First-principles data

Q: What does r2SCAN give for ScZr4Zn (space group C2/c)?
A: The quadrupole coupling size (Zn) is 13.7 MHz and the highest NQR line (Zn) is 3.72 MHz.

Task: estimate the PBEsol result for Ag2Ga2S3Te (space group C2).
Answer: lowest optical phonon at the zone centre (negative if imaginary) 23.00 cm⁻¹